Calculated properties

Formula, Symmetry, Method, Remark, Result
VMo8, I4/mmm, vdW-DF2, -, unit cell volume (18 atoms) 297.2 Å³
InAl3As2Bi2, P3m1, PET-MAD-S 1.6 (machine-learned potential), -, unit cell volume 229.1 Å³; number of formula units Z 1
CuNiSn4, P4/mmm, DFT-r2SCAN, -, unit cell volume 126.6 Å³; number of atoms in the cell 6
CsLiCdTeSe, C222_1, LAK, doubtful: the cell isn't fully relaxed, unit cell volume (20 atoms) 662.9 Å³
ThCl3, P63/m, DFT-HSE06, -, unit cell volume 231.7 Å³; number of atoms in the cell 8
Zr2TiTe2, I4/mmm, r2SCAN+D4, -, unit cell volume (10 atoms) 250.7 Å³; volume per atom 25.07 Å³
AgCu15InB15S32, P-4, B3LYP, -, unit cell volume (64 atoms) 983.7 Å³
SrB2C4, Cmcm, DFT-r2SCAN, -, unit cell volume 345.2 Å³; number of formula units Z 4; volume per atom 12.33 Å³